First-principles data

Within r2SCAN meta-GGA, Ba6MgZn2 (Immm) is found to have a cell volume of 1672 Å³ and a number of formula units Z of 4.
Within r²SCAN+rVV10, W3O4Se2 (P6_3/m) is found to have a cell volume of 277.0 Å³ and a number of atoms in the cell of 18.
Within r2SCAN meta-GGA, Ho5Si2B8 (P4/mbm) is found to have a cell volume (Z = 2) of 415.5 Å³.
Within PET-OMAD-S (machine-learned potential), PbZn3S4 (R3m) is found to have a cell volume (hexagonal axes, 24 atoms) of 529.9 Å³.
Within DFT (PBEsol), Y2CuGe6 (Amm2) is found to have a cell volume (18 atoms) of 341.0 Å³.
Within DFT (PBEsol), Ca3PdNi (P2_1/m) is found to have a cell volume of 241.1 Å³ and a number of formula units Z of 2.
Within HSE06+D3, Sn(BF4)2 (C2) is found to have a cell volume of 293.9 Å³ and a number of formula units Z of 2.
CO2 (P2_1/c) was studied in r2SCAN meta-GGA, where its cell volume (48 atoms) equals 354.8 Å³.
Within LAK, chalcopyrite CdSnP2 (I-42d) is found to have a cell volume (Z = 4) of 427.0 Å³ and a volume per atom of 26.69 Å³.
Within DFT (PBEsol), Mo2IrO6 (P-3m1) (remark: not the ground state) is found to have a cell volume of 87.87 Å³ and a number of atoms in the cell of 9.
Within r2SCAN meta-GGA, TaIrO4 (Pmmm) is found to have a cell volume (12 atoms) of 136.4 Å³.
Within DFT-LDA, 3R-NbS2 is found to have a cell volume (hexagonal axes, 9 atoms) of 162.2 Å³ and a volume per atom of 18.02 Å³.
TaAl2 (P6_222) was studied in RPBE, where its cell volume equals 154.6 Å³, its number of atoms in the cell equals 9 and its volume per atom equals 17.18 Å³.
Within r2SCAN meta-GGA, LaScP (I4/mmm) is found to have a cell volume (Z = 4) of 284.2 Å³.
Ni3AgSn3 (Cm) was studied in PET-OMat-S (machine-learned potential), where its cell volume equals 246.8 Å³ and its number of formula units Z equals 2.
Within r2SCAN meta-GGA, KFe4GeO8 (P3) is found to have a cell volume of 171.9 Å³ and a number of atoms in the cell of 14.
K2LiAgTiS4 (P1) was studied in DFT-LDA, where its cell volume equals 399.9 Å³ and its number of atoms in the cell equals 18.
Within revTPSS, SrZn2N2 (P-3m1) is found to have a cell volume (Z = 1) of 67.31 Å³.
Within r2SCAN meta-GGA, HfTaFe4 (P-3m1) is found to have a cell volume of 168.1 Å³, a number of atoms in the cell of 12 and a volume per atom of 14.01 Å³.
Within r2SCAN meta-GGA, SrSb (P6_3/mmc) is found to have a cell volume of 149.4 Å³ and a number of atoms in the cell of 4.
Na2CdGeSe4 (I-4) was studied in HSEsol, where its cell volume equals 447.7 Å³ and its number of formula units Z equals 2.
KNaAgBr3 (P2_1/m) was studied in r²SCAN+rVV10, where its cell volume equals 349.2 Å³ and its number of atoms in the cell equals 12.
BaNb7O9 (P4/mmm) was studied in r2SCAN meta-GGA, where its cell volume (17 atoms) equals 219.7 Å³.
Within r2SCAN meta-GGA, Y4NiAg (F-43m) is found to have a cell volume (Z = 16) of 2400 Å³.